First-principles data

[r2SCAN] ordered Ga0.5Al0.5P (space group I-42d, no. 122): εs = 10.4
[r2SCAN] Ca2GeP2 (space group Cmc21, no. 36): εs = 20.0
[PBE] Sr(N3)2 (space group Fddd): εs = 6.9 [experiment: static permittivity 8.3]
[r2SCAN] AuCs5O2Se (space group P4/mmm, no. 123): εs = 11.1
[PBEsol+U] CuCaF4 (space group I4/mcm, no. 140): εs = 7.5
[r2SCAN+U and HSE06] monoclinic FeAsO4 (space group P21/c): εs = 9.6
[r2SCAN] SnCuHo3S7 (space group P63, no. 173): εs = 15.5
[r2SCAN+U and HSE06] dicalcium manganate (space group I4/mmm, no. 139): εs = 23.0
[r2SCAN+U and HSE06] FeF3 (space group Pm-3m): εs = 8.0
[r2SCAN] CdIn2SiO6 (space group R3), +1.5% biaxial strain in the (0001) plane: εs = 14.6
[r2SCAN] Mg3BeTe4 (space group I-42m, no. 121): εs = 7.8
[HSEsol] Li2Ti3Pd2AuIn3 (space group Imm2): εs = 29.5
[r2SCAN+rVV10 and HSE06] MnCsAs (space group P4/nmm, no. 129): εs = 10.3
[PBEsol] caesium hexafluoroaluminate (space group I4/m, no. 87): εs = 9.1